Computed values

[r²SCAN] ordered IrSn₀.₅Si₀.₅ (Pmmn, no. 59): hull distance = 2 meV/atom, E_coh = 6.08 eV per atom, D(EF) = 0.25 per eV per atom, bare Sommerfeld coefficient = 1.18 mJ/(mol K²), density = 13.15 g/cm³, formation energy with SOC = -0.504 eV per atom
[r²SCAN] Fe₂Pd₇Cu₂ intermetallic (C2/m, no. 12): hull distance = 92 meV/atom, E_coh = 4.24 eV per atom, D(EF) = 0.57 per eV per atom, bare Sommerfeld coefficient = 14.7 mJ/(mol K²), density = 10.49 g/cm³
[r²SCAN] Mn₆Ge₂CN (P4̄m2, no. 115): hull distance = 11 meV/atom, E_coh = 4.21 eV per atom, D(EF) = 0.35 per eV per atom, bare Sommerfeld coefficient = 8.3 mJ/(mol K²), density = 6.47 g/cm³
[r²SCAN] LaFe6Ga6 (Immm): hull distance = 77 meV/atom, E_coh = 3.98 eV per atom, D(EF) = 0.61 per eV per atom, bare Sommerfeld coefficient = 18.7 mJ/(mol K²), density = 7.68 g/cm³
[r²SCAN] PaPS (I4/mmm, no. 139): hull distance = 15 meV/atom, E_coh = 5.77 eV per atom, D(EF) = 0.93 per eV per atom, bare Sommerfeld coefficient = 6.57 mJ/(mol K²), density = 8.37 g/cm³, formation energy with SOC = -1.543 eV per atom
[r²SCAN] HfZr₂IrAu₂Al₃ (Amm2, no. 38): hull distance = 0.0 meV/atom, E_coh = 5.57 eV per atom, D(EF) = 0.44 per eV per atom, bare Sommerfeld coefficient = 9.27 mJ/(mol K²), density = 10.53 g/cm³, formation energy with SOC = -0.880 eV per atom
[r²SCAN] MnRu₂ intermetallic (Cmcm, no. 63): hull distance = 35 meV/atom, E_coh = 5.32 eV per atom, D(EF) = 0.82 per eV per atom, bare Sommerfeld coefficient = 5.82 mJ/(mol K²), density = 10.58 g/cm³
[r²SCAN] yttrium magnesium carbide Y₄Mg₂C (Cmmm, no. 65): hull distance = 0.0 meV/atom, E_coh = 4.18 eV per atom, D(EF) = 0.45 per eV per atom, bare Sommerfeld coefficient = 7.49 mJ/(mol K²), density = 3.82 g/cm³
[r²SCAN] MgPt2Zn2 (C2/m): hull distance = 66 meV/atom, E_coh = 3.81 eV per atom, D(EF) = 0.32 per eV per atom, bare Sommerfeld coefficient = 3.75 mJ/(mol K²), density = 12.21 g/cm³, formation energy with SOC = -0.577 eV per atom
[r²SCAN] BaCu2Ga2 (C2/c): hull distance = 36 meV/atom, E_coh = 3.41 eV per atom, D(EF) = 0.30 per eV per atom, bare Sommerfeld coefficient = 3.50 mJ/(mol K²), density = 6.19 g/cm³
[r²SCAN] molybdenum cobalt silicide MoCoSi (P2₁/m, no. 11): hull distance = 47 meV/atom, E_coh = 5.39 eV per atom, D(EF) = 0.56 per eV per atom, bare Sommerfeld coefficient = 3.96 mJ/(mol K²), density = 8.12 g/cm³
[r²SCAN] Ba2Pd5Sb (I4mm): hull distance = 76 meV/atom, E_coh = 4.02 eV per atom, D(EF) = 0.48 per eV per atom, bare Sommerfeld coefficient = 8.96 mJ/(mol K²), density = 7.73 g/cm³, formation energy with SOC = -0.624 eV per atom
[r²SCAN] PtCu₄Ga intermetallic (P3̄m1, no. 164): hull distance = 68 meV/atom, E_coh = 4.18 eV per atom, D(EF) = 0.32 per eV per atom, bare Sommerfeld coefficient = 4.50 mJ/(mol K²), density = 11.36 g/cm³, formation energy with SOC = -0.159 eV per atom
[r²SCAN] titanium iron arsenide TiFeAs (Pnma, no. 62): hull distance = 38 meV/atom, E_coh = 4.74 eV per atom, D(EF) = 0.50 per eV per atom, bare Sommerfeld coefficient = 3.54 mJ/(mol K²), density = 7.00 g/cm³
[r²SCAN] strontium palladium copper antimonide Sr₂Pd₃CuSb₄ (P4̄m2, no. 115): hull distance = 6 meV/atom, E_coh = 3.74 eV per atom, D(EF) = 0.38 per eV per atom, bare Sommerfeld coefficient = 8.9 mJ/(mol K²), density = 7.46 g/cm³, formation energy with SOC = -0.744 eV per atom
[r²SCAN] NbV₅Mo₄ intermetallic (P4/mmm, no. 123): hull distance = 28 meV/atom, E_coh = 5.32 eV per atom, D(EF) = 0.90 per eV per atom, bare Sommerfeld coefficient = 21.3 mJ/(mol K²), density = 8.34 g/cm³